With r2SCAN meta-GGA, we obtain for tetragonal Th2Pd intermetallic (#140) an energy above hull of 1 meV/atom, a cohesive energy of 5.84 eV/atom, a states at Fermi level of 0.97 per eV per atom, an unenhanced Sommerfeld coefficient of 6.87 mJ/(mol K²), a density of 11.86 g/cm³ and a formation energy with spin-orbit coupling of -0.527 eV/atom. Calculations on tetragonal barium silver gallium germanide Ba2Ag3GaGe4 (#115) with r2SCAN meta-GGA yield an energy above hull of 71 meV/atom, a cohesive energy of 3.44 eV/atom, a states at Fermi level of 0.42 per eV per atom, an unenhanced Sommerfeld coefficient of 9.9 mJ/(mol K²) and a density of 6.93 g/cm³. With r2SCAN meta-GGA, we obtain for tetragonal Cr3Pt12Al intermetallic (#123) an energy above hull of 6 meV/atom, a cohesive energy of 5.57 eV/atom, a states at Fermi level of 1.24 per eV per atom, an unenhanced Sommerfeld coefficient of 46.9 mJ/(mol K²), a density of 17.73 g/cm³ and a formation energy with spin-orbit coupling of -0.412 eV/atom. With r2SCAN meta-GGA, we obtain for cubic bismuth aluminum oxide Bi12AlO20 (#197) an energy above hull of 31 meV/atom, a cohesive energy of 4.06 eV/atom, a states at Fermi level of 0.38 per eV per atom, an unenhanced Sommerfeld coefficient of 29.7 mJ/(mol K²), a density of 9.19 g/cm³ and a formation energy with spin-orbit coupling of -1.238 eV/atom. With r2SCAN meta-GGA, we obtain for hexagonal Pd2InGa intermetallic (#194) an energy above hull of 10 meV/atom, a cohesive energy of 3.96 eV/atom, a states at Fermi level of 0.25 per eV per atom, an unenhanced Sommerfeld coefficient of 2.40 mJ/(mol K²) and a density of 9.62 g/cm³. With r²SCAN+U, we obtain for trigonal strontium titanium tantalum oxide Sr3Ti2TaO9 (#164) an energy above hull of 0.0 meV/atom, a states at Fermi level of 0.16 per eV per atom, an unenhanced Sommerfeld coefficient of 5.7 mJ/(mol K²), a density of 6.10 g/cm³ and a formation energy with spin-orbit coupling of -3.421 eV/atom. Calculations on orthorhombic MnPd8Bi2 intermetallic (#71) with r2SCAN meta-GGA yield an energy above hull of 15 meV/atom, a cohesive energy of 3.98 eV/atom, a states at Fermi level of 0.33 per eV per atom, an unenhanced Sommerfeld coefficient of 8.6 mJ/(mol K²), a density of 11.56 g/cm³ and a formation energy with spin-orbit coupling of -0.250 eV/atom. Calculations on triclinic barium copper oxide Ba10Cu5O17 (#2) with r2SCAN meta-GGA yield an energy above hull of 40 meV/atom, a cohesive energy of 4.84 eV/atom, a states at Fermi level of 0.26 per eV per atom, an unenhanced Sommerfeld coefficient of 19.8 mJ/(mol K²) and a density of 6.24 g/cm³.